Computed values

Q: What does r2SCAN give for Mg₃Si₂As₄ [C2/c]?
A: The field gradient Vzz (Si) is -2.83 ×10²¹ V/m² and the field gradient's asymmetry (Si) is 0.44.